Computed values

[r2SCAN] BaSrS₆ (C2, No. 5), 1/1 superlattice: formation enthalpy = -1.25 eV per atom
[PBEsol] Mg2PtSn (P4/mmm): formation enthalpy = -0.50 eV per atom
[MACE-MPA-0 (machine-learned potential)] SbInS₃ (R3c, No. 161): formation enthalpy = -0.34 eV per atom
[r2SCAN+U] Ra₂LaCu₂TaO₈ (P4/mmm, No. 123): formation enthalpy = -2.67 eV per atom
[r2SCAN] LaSc2Ir9 (R-3m): formation enthalpy = -0.58 eV per atom
[r2SCAN+rVV10] RbLiSr₂Br₆ (R3, No. 146): formation enthalpy = -2.13 eV per atom
[r2SCAN+SOC] SnGe₄C₇ (P3m1, No. 156): formation enthalpy = 0.81 eV per atom
[r2SCAN+rVV10] WS4 (P-1): formation enthalpy = -0.41 eV per atom
[r2SCAN] BaFe2N2 (Cmmm): formation enthalpy = -0.05 eV per atom
[r2SCAN] ZnS₂O₇ (P1̄, No. 2): formation enthalpy = -1.44 eV per atom
[r2SCAN] Hf2Co2In (Immm): formation enthalpy = -0.23 eV per atom
[r2SCAN] Zr₇B₃ (Cmcm, No. 63): formation enthalpy = -0.40 eV per atom